Calculated properties

IrLa8Se4S3 (R-3m, rhombohedral) by r²SCAN+rVV10 -> lightness (L*) 51, CIELAB a* 10, CIELAB b* -9, C* value in CIELAB color space 14
ZrCu4Al (P6/mmm) by DFT-r2SCAN -> lightness (L*) 74, CIELAB a* 11, CIELAB b* 1, C* value in CIELAB color space 11
RuCaAs2 (P4/nmm, tetragonal) by DFT-r2SCAN -> lightness (L*) 79, CIELAB a* -4, CIELAB b* 11, C* value in CIELAB color space 12
Sn3Pd12Ge (P4/mmm, tetragonal) by DFT-r2SCAN -> lightness (L*) 86, CIELAB a* 0.00, CIELAB b* 3, C* value in CIELAB color space 3
In3Ca4 (R-3, rhombohedral) by DFT-r2SCAN -> lightness (L*) 82, CIELAB a* 0.00, CIELAB b* 5, C* value in CIELAB color space 5
CuPdCaGe2 (I-4m2, tetragonal) by DFT-r2SCAN -> lightness (L*) 73, CIELAB a* 12, CIELAB b* 9, C* value in CIELAB color space 15
AgSe (C2/c) by DFT-r2SCAN -> lightness (L*) 80, CIELAB a* -4, CIELAB b* 11, C* value in CIELAB color space 12
Sr2RuIrSi2 (P-4m2) by DFT-r2SCAN -> lightness (L*) 65, CIELAB a* 6, CIELAB b* 4, C* value in CIELAB color space 7
BiLu2O2 (I4/mmm, tetragonal) by DFT-r2SCAN -> lightness (L*) 70, CIELAB a* 23, CIELAB b* 43, C* value in CIELAB color space 48
Sc2PdPt (Fm-3m) by DFT-r2SCAN -> lightness (L*) 74, CIELAB a* 1, CIELAB b* 34, C* value in CIELAB color space 34
In4La2CaBa (R-3m, rhombohedral) by DFT-r2SCAN -> lightness (L*) 85, CIELAB a* -3, CIELAB b* 7, C* value in CIELAB color space 8
Ca4Mg3Cu (P4/mmm) by DFT-r2SCAN -> lightness (L*) 80, CIELAB a* 4, CIELAB b* 0.00, C* value in CIELAB color space 4